When NaV(HAsO4)(AsO4) (#7) is calculated with r2SCAN+U (remark: the magnetic order is undecided), the total spin moment per formula unit is 1.00 μB. When NbCrSi (#189) is calculated with DFT (r2SCAN), the magnetic moment is 2.2 μB/formula unit. We ran DFT (r2SCAN) on Y2Cu(SO4)2(TeO3)2 (P-1) and found that its net moment is 0.00 μB/formula unit. We ran hybrid DFT (HSE06) on BaFe12O19 (P63mc) (remark: the magnetic order is undecided) and found that its total magnetic moment per formula unit is 20.00 μB. We ran r2SCAN+rVV10 on La2Te3 (#122) and found that its total magnetic moment is 0.00 μB/formula unit. When U3ZrN4Se2 (#164) is calculated with DFT (r2SCAN) (remark: the magnetic order is undecided), the magnetic moment is 6.0 μB per formula unit. We ran DFT-PBEsol on AgAsSe2 (#2) and found that its magnetic moment per formula unit is 0.00 μB. We ran r2SCAN+rVV10 on Cs2PaU2S6 (C2/m) and found that its total magnetic moment is 7.00 μB per formula unit. When NbFe2Si (#225) is calculated with DFT (r2SCAN) (remark: other calculations of this phase find no net moment), the magnetic moment per formula unit is 0.99 μB. When MnPt6Ni5 (#10) is calculated with DFT (r2SCAN) (remark: another spin order may be lower), the total magnetic moment is 10.13 μB per formula unit. When LiMgOF (#123) is calculated with DFT (r2SCAN), the magnetic moment is 0.00 μB/formula unit. When half-Heusler MgCuSb (#216) is calculated with DFT (r2SCAN), the total magnetic moment per formula unit is 0.00 μB. When BaPd2As2 (C2/m) is calculated with DFT (r2SCAN), the net moment m per formula unit is 0.00 μ_B. When CeNiSb (#194) is calculated with DFT (r2SCAN), the total spin moment is 0.00 μB per formula unit. We ran DFT (r2SCAN) on Cs2TlGaF6 (#225) and found that its magnetic moment is 0.00 μB/formula unit. When SrPbAlNbO6 (#129) is calculated with DFT (r2SCAN), the magnetic moment per formula unit is 0.00 μB. We ran DFT (r2SCAN) on Ti2NbZn (Fm-3m) (remark: the magnetic order is undecided) and found that its total magnetic moment is 0.00 μB per formula unit. We ran DFT (r2SCAN) on NaZrMnH6 (P4/nmm) and found that its total spin moment is 0.00 μB per formula unit. When MgOs3B4 (#63) is calculated with r2SCAN+rVV10, the net magnetic moment is 0.00 μB per formula unit. We ran DFT (r2SCAN) on YCu (#63) and found that its total magnetic moment is 0.00 μB per formula unit. We ran r2SCAN+rVV10 on Sr9Bi2Te6 (#12) and found that its total magnetic moment per formula unit is 0.00 μB. We ran r2SCAN+rVV10 on BaHfS3 (Pnma) and found that its magnetic moment is 0.00 μB/formula unit. When Sc2HfZrCN3 (#160) is calculated with DFT (r2SCAN), the net moment per formula unit is 0.00 μB. When Ba2MnTaO6 (I4/mmm) is calculated with DFT (r2SCAN), the magnetic moment per formula unit is 0.00 μB.